DFT results

- rhombohedral InCdAsS [R3m]: DFT (LDA) unit-cell volume (hexagonal axes, Z = 3) 306.4 Å³
- pyrochlore V₂Lu₂O₇ [Fd-3m]: r2SCAN+U+rVV10 unit-cell volume 964.5 Å³, number of atoms in the cell 88
- TiFe2Pb [Fm-3m]: BEEF-vdW unit-cell volume 233.4 Å³, number of atoms in the cell 16
- wurtzite zinc selenide [P6₃mc]: Stillinger-Weber (force field) unit-cell volume (4 atoms) 91.09 Å³
- orthorhombic Al₂In₃NAs₄ [Imm2]: DFT-r2SCAN unit-cell volume 456.6 Å³, number of atoms in the cell 20
- InGa3N4 [R3m]: PET-OMAD-S (machine-learned potential) unit-cell volume (hexagonal axes) 297.2 Å³, number of formula units Z 3
- 6-manganese tetraphosphide: DFT-r2SCAN unit-cell volume 435.0 Å³, number of formula units Z 6
- CaGeP2O8 [C2/m]: MACE-MPA-0 (machine-learned potential) unit-cell volume (Z = 2) 291.9 Å³
- tetragonal SnLaSr₂O [P4/mmm]: DFT-PBEsol unit-cell volume (5 atoms) 128.6 Å³
- rhombohedral MoNb [R-3m]: MACE-MPA-0 (machine-learned potential) unit-cell volume (hexagonal axes) 103.5 Å³, number of formula units Z 3, volume per atom 17.24 Å³
- monoclinic Sn₃Hg₃Rb₄F₁₈ [C2/m]: r2SCAN+rVV10 unit-cell volume 955.4 Å³, number of atoms in the cell 56
- monoclinic AuSrO₂ [C2/m]: PBE0 unit-cell volume (Z = 4) 253.3 Å³